Task: estimate the LDA result for InSeS (space group C2/m, monoclinic).
Answer: cell volume 268.6 Å³ and number of atoms in the cell 12

Task: estimate the r²SCAN result for Th5C4 (space group R-3m, rhombohedral).
Answer: cell volume (hexagonal axes, Z = 3) 580.8 Å³ and volume per atom 21.51 Å³

Task: estimate the GGA-PBE result for Bi2O2Te (space group I4/mmm, tetragonal).
Answer: cell volume (Z = 2) 209.0 Å³ and volume per atom 20.90 Å³

Task: estimate the r²SCAN result for SnIn4Mg4 (space group I4/mmm, tetragonal).
Answer: cell volume 423.4 Å³ and number of atoms in the cell 18

Q: What does SCAN give for Ge2Te5 (space group C2/m, monoclinic)?
A: The cell volume is 450.5 Å³ and the number of formula units Z is 2.

Task: estimate the r²SCAN result for Co3Ta4 (space group P6/mmm, hexagonal).
Answer: cell volume 102.1 Å³ and number of formula units Z 1

Task: estimate the r2SCAN+U result for CuBiF6 (space group Fm-3m, cubic).
Answer: cell volume (Z = 4) 555.5 Å³

Task: estimate the r2SCAN+rVV10 result for RhScTe (space group F-43m, cubic).
Answer: cell volume 245.0 Å³ and number of formula units Z 4

Q: What does GGA-PBE give for Li3Sr3SbP2 (space group P-62m)?
A: The cell volume (Z = 1) is 216.7 Å³.

Q: What does r2SCAN+rVV10 give for NbSe (space group P21/m, monoclinic)?
A: The cell volume is 1423 Å³ and the number of atoms in the cell is 68.

Task: estimate the MEAM (force field) result for CuCo (space group P63/mmc, hexagonal).
Answer: cell volume 46.46 Å³ and number of formula units Z 2

Task: estimate the GGA-PBE result for Pb3C2Ge (space group P3m1, trigonal).
Answer: cell volume (6 atoms) 141.9 Å³

Task: estimate the r²SCAN result for AgBa2P (space group R3m, rhombohedral).
Answer: cell volume (hexagonal axes, Z = 3) 461.7 Å³

Q: What does AM05 give for KBO2 (space group R-3c, rhombohedral)?
A: The cell volume (hexagonal axes, Z = 18) is 1058 Å³.

Q: What does r²SCAN give for Au3Ba6N2 (space group I4/mmm, tetragonal)?
A: The cell volume (Z = 2) is 740.3 Å³.

Task: estimate the CHGNet 0.3.0 (machine-learned potential) result for CoTiSi (space group Pnma, orthorhombic).
Answer: cell volume (Z = 4) 157.6 Å³ and volume per atom 13.14 Å³